First-principles data

Within DFT (r2SCAN), EuNi2Sb2 (space group I4/mmm) is found to have a largest local spin moment inside an integration sphere of 6.84 Bohr magnetons.
Cs2InTiI6 (space group C2/m) was studied in r2SCAN+U+rVV10, where its largest local spin moment inside an integration sphere equals 1.00 Bohr magnetons.
Within r2SCAN+U, orthorhombic MnO5S (space group Pnma) is found to have a largest local spin moment inside an integration sphere of 2.25 Bohr magnetons and a min E(other magnetic orders) − min E(altermagnetic orders) of -2.8 meV per magnetic atom.
Within r2SCAN+U, monoclinic GaFeBi2O6 (space group Cm) is found to have a largest local spin moment inside an integration sphere of 3.76 Bohr magnetons.
Within DFT (r2SCAN), hexagonal Ru6FeP4 (space group P-6m2) is found to have a largest local spin moment inside an integration sphere of 3.50 Bohr magnetons.
monoclinic Co(H2PO4)2·2H2O (space group P2_1/c) was studied in r2SCAN+U+rVV10, where its largest local spin moment inside an integration sphere equals 2.66 Bohr magnetons, its mean spin-splitting energy over the uppermost 1 eV of the occupied bands equals 0.008 eV, its avg. spin splitting (CBM to CBM + 1 eV) equals 0.00 eV and its min E(other magnetic orders) − min E(altermagnetic orders) equals -0.1 meV per magnetic atom.
monoclinic RhFe2Sc8 (space group C2/m) was studied in DFT (r2SCAN), where its largest local spin moment inside an integration sphere equals 1.90 Bohr magnetons.
Within r2SCAN+U, monoclinic CoCuF5 (space group C2/c) is found to have a largest local spin moment inside an integration sphere of 3.11 Bohr magnetons, a mean spin-splitting energy over the uppermost 1 eV of the occupied bands of 0.018 eV, an avg. spin splitting (CBM to CBM + 1 eV) of 0.012 eV and a min E(other magnetic orders) − min E(altermagnetic orders) of 8.0 meV per magnetic atom.
cubic Al2PtFe (space group Fm-3m) was studied in DFT (r2SCAN), where its largest local spin moment inside an integration sphere equals 1.76 Bohr magnetons.
Tl2MgUTe4 (space group P2/m) was studied in r2SCAN+rVV10, where its largest local spin moment inside an integration sphere equals 2.23 Bohr magnetons.
orthorhombic Al8V5 (space group Fmm2) was studied in DFT (r2SCAN), where its largest local spin moment inside an integration sphere equals 1.92 Bohr magnetons and its min E(other magnetic orders) − min E(altermagnetic orders) equals -98 meV per magnetic atom.
Within DFT (r2SCAN), Ti2PdAu (space group P4/mmm) is found to have a largest local spin moment inside an integration sphere of 0.77 Bohr magnetons.
Within DFT (r2SCAN), tetragonal AgFe2Ti3 (space group P4/mmm) is found to have a largest local spin moment inside an integration sphere of 1.70 Bohr magnetons.
orthorhombic CoHf4N2 (space group Cmcm) was studied in DFT (r2SCAN), where its largest local spin moment inside an integration sphere equals 0.79 Bohr magnetons.
Within r2SCAN+U, triclinic MoV2CsO8 (space group P-1) is found to have a largest local spin moment inside an integration sphere of 0.49 Bohr magnetons.
Within DFT (r2SCAN), monoclinic Zn13V (space group C2/m) is found to have a largest local spin moment inside an integration sphere of 1.32 Bohr magnetons.